Simulation summary

At the hybrid DFT (HSE06) level, La5BiTe5 (space group C2/m) shows a computed band gap of 0.00 eV.